crystal & symmetry & theory & remark & result \\
\hline
Al2GaAs3 & P3m1 & PBEsol & - & unit-cell volume 137.9 Å³; number of formula units Z 1 \\
ZrV$_{2}$O$_{6}$ & Pbcn, No. 60 & r²SCAN+U & - & conventional cell volume (36 atoms) 370.1 Å³; volume per atom 10.28 Å³ \\
Ti$_{3}$GaC & Pm$\bar{3}$m, No. 221 & r²SCAN & - & unit cell volume (Z = 1) 71.27 Å³ \\
InGaAsSb & P3m1, No. 156 & PET-OMat-S (machine-learned potential) & - & unit cell volume 120.8 Å³; number of formula units Z 1 \\
LaCo$_{2}$NiCu$_{2}$ & Cccm, No. 66 & PBEsol & - & cell volume (24 atoms) 339.5 Å³ \\
Mn3GeB & Pm-3m & r²SCAN & - & conventional cell volume 69.00 Å³; number of atoms in the cell 5 \\
V$_{2}$Rh$_{3}$Pt & Cmmm, No. 65 & PBEsol & doubtful: it relaxed to a cell whose proportions differ from the given one's by over 8% & cell volume (12 atoms) 161.7 Å³ \\
D022 TiAl3 & I4/mmm & PBEsol & - & unit cell volume (8 atoms) 124.6 Å³ \\